DFT results

| crystal | symmetry | case | functional | longest Ni bond length in the first coordination shell [angstrom] | avg. transverse strain εT [%] |
|---|---|---|---|---|---|
| Mn3Ni5 | Cmmm | -1% uniaxial strain parallel to [010] | GGA-PBEsol | 2.589 | 0.375 |